DFT results

AlSiAsS (#156) by r2SCAN+rVV10 → electron mass (in the ab plane) 0.64 m_e, electron mass (along c) 0.45 m_e
CuEr2B4O10 (#14) by r2SCAN and HSE06 → strongest infrared line 1123 cm-1, strongest infrared line's intensity 3686 km/mol, total infrared intensity 15432 km/mol, highest polar longitudinal frequency 1301 cm-1
C8H10N4OS2 (#4) by r2SCAN+rVV10 → bulk over shear modulus 2.89, longitudinal sound speed 3.50 km/s, transverse sound speed 1.70 km/s, mean sound speed 1.92 km/s, Debye temperature 263 K, minimum lattice thermal conductivity 0.82 W/(m K)
Ga4Ta2Zr (#139) by DFT (r2SCAN) → elastic constant (C11) 252 GPa, elastic constant (C12) 123 GPa, elastic constant (C13) 82.2 GPa, elastic constant (C33) 290 GPa, elastic constant (C44) 77.1 GPa, elastic constant (C66) 146 GPa
RhCoNiO4 (#91) by r2SCAN+U → field gradient Vzz (Ni) -0.68 ×10²¹ V/m², field gradient's asymmetry (Ni) 0.71, quadrupole coupling size (Ni) 2.65 MHz, highest NQR line (Ni) 1.43 MHz, field gradient Vzz (Co) -0.72 ×10²¹ V/m², field gradient's asymmetry (Co) 0.07
SrCaO4 (C2) by HSE06+BSE → binding energy of the lowest direct exciton 2.908 eV, energy of the lowest bright exciton 4.720 eV, refractive index at 589 nm with excitons 1.812
Ni2Sr5BaO8 (#5) by hybrid DFT (HSE06) → highest zone-centre vibration of the computed cell 630.5 cm⁻¹, largest spin moment on one atom 1.512 μB, energy of mixing from Ba3NiO4 and Sr3NiO4 in the R-3c structure 10.89 meV/atom
Fm-3m CaS(100) on I4/mmm Rb2HgO2(001) by r2SCAN+rVV10 with HSE06 band edges → valence offset (film less substrate) 1.81 eV, conduction offset (film less substrate) 1.81 eV